First-principles data

compound & symmetry & case & theory & remark & result \\
\hline
hexagonal Mn(OH)Br & P6$_3$mc & - & r2SCAN+U+rVV10 & - & convex hull distance ΔE$_{hull}$ 36 meV per atom; crystallographic density D$_x$ 4.30 g cm⁻³ \\
trigonal ScAlTeO$_6$ & P$\bar{3}$1c & V$_{O}$ & r2SCAN with HSE06 band edges & further charges may be stable & luminescence band width at 300 K for capture of an electron by the defect with charge +1 0.74 eV \\
cubic MgTiZn$_2$ & Fm$\bar{3}$m & - & DFT (PBEsol) & - & K$_0$ 91 GPa \\
rhombohedral ScTi$_2$W$_4$C$_7$ & R$\bar{3}$m & - & r2SCAN meta-GGA & - & crystallographic density D$_x$ 10.90 g cm⁻³; energy above the convex hull of competing phases 7 meV per atom; cohesive energy E$_c$ 7.54 eV per atom; Fermi-level density of states 0.25 per eV per atom \\
monoclinic BaSb$_2$B$_4$O$_{12}$ & C2/c & - & r2SCAN meta-GGA & - & convex hull distance ΔE$_{hull}$ 0.0 meV per atom; cohesive energy E$_c$ 5.83 eV per atom; crystallographic density D$_x$ 4.56 g cm⁻³; formation energy per atom including spin-orbit coupling -2.352 eV per atom \\
orthorhombic CrMnIr$_2$ & Pmm2 & - & r2SCAN meta-GGA & - & Cr-projected spin moment magnitude from a calculation with spin-orbit coupling 2.68 Bohr magnetons; Mn-projected spin moment magnitude from a calculation with spin-orbit coupling 3.41 Bohr magnetons \\
monoclinic Hf$_5$TaN$_6$ & C2/m & - & r2SCAN meta-GGA & - & T$_{lum}$ (film thickness 10 nm) 44 %; width of the hyperbolic region 0.00 eV; mean imaginary part of the interband dielectric function from 800 to 2500 nm 66 \\
hexagonal BaPtAg & P$\bar{6}$m2 & - & r2SCAN meta-GGA & - & mean Bader charge on barium atoms 1.34 e; mean Bader charge on platinum atoms -1.05 e; mean Bader charge on silver atoms -0.29 e \\
NiPbF6 & R-3 & - & revPBE0 & - & computed band gap E$_g$ 3.69 eV \\
Co(C2H8N2)(C2O4) & P-1 & - & r2SCAN+rVV10 & without LO-TO splitting & highest-frequency Γ mode without LO–TO splitting 3466 1/cm \\
cubic Rb$_6$MgCl$_8$ & Fm$\bar{3}$m & - & r2SCAN+rVV10 & - & number of 4p electrons per rubidium atom in filled states 6.0; rubidium 4p band centre (filled states only, valence band top at zero) -8.38 eV; number of 3p electrons per chlorine atom in filled states 5.8; chlorine 3p band centre (filled states only, valence band top at zero) -0.65 eV \\
triclinic Li$_5$Fe$_3$Sn$_2$O$_{10}$ & P$\bar{1}$ & - & r2SCAN+U & - & number of 2p electrons per oxygen atom in filled states 5.2; oxygen 2p band centre (filled states only, valence band top at zero) -3.91 eV \\